DFT results

compound & symmetry & theory & surface ionisation energy by G0W0 at the most stable face [eV] & surface electron affinity by G0W0 [eV] \\
\hline
RbLiBa$_2$Th$_4$CO$_3$F$_{12}$(001) slab & Cmmm & band alignment in G0W0 (on r2SCAN's bands) & 1.86 & -2.79 \\